Computed values

Compound; Space group; System; Theory; Remark; Vacuum work function [eV]
C4NbTi4 (201); C2/m; -; r²SCAN; -; 3.4
BaCu2Si (100); Pmmn; 12.5 Å film; HSEsol+SOC; -; 2.9
Ti8PdZn3; P4/mmm; (100) surface, ending in Ti4Zn2 over Ti4PdZn; r²SCAN; -; 3.4
Co2Pd; P-62m; (10-10) surface, 11.7 Å film; r²SCAN; -; 4.5
PuOF; P4/nmm; (100) surface, 7.8 Å film; PBEsol+SOC; doubtful; 2.4
Hf2TiN; P63/mmc; (10-12) surface; r²SCAN; -; 3.9
Pd5SSc (001); P4/mmm; top layer a half-occupied layer of S, then 2 Pd; r²SCAN; -; 5.3
InNi2Tb2 (010); Cmmm; top layer In, then Tb; r²SCAN; -; 4.2
CaLa2Pd2 (100); P4/mbm; 11.9 Å film; r²SCAN; -; 2.7
MoAl4; Cm; (001) surface, ending in Al over Mo; r²SCAN; -; 4.2
KSrCu2Sb2; P-3m1; (10-12) surface; r2SCAN+rVV10; -; 4.0
Al5Ir2 (0001); P6_3/mmc; top layer Al, then 3 Al; r²SCAN; -; 4.1
Fe9Sn; P4/m; (121) surface; r²SCAN; -; 4.6
Ga3IrSc3Si2 (0001); P-62m; top layer Sc3Ir, then Ga3Si2; r²SCAN; -; 4.1
FeB-type thorium monosilicide (101); -; top layer a half-occupied layer of Th, then Th and Si; r²SCAN; -; 3.0
NRhSr2 (100); P4/mmm; top layer a half-occupied layer of Sr, then SrRhN; r2SCAN+rVV10; -; 2.6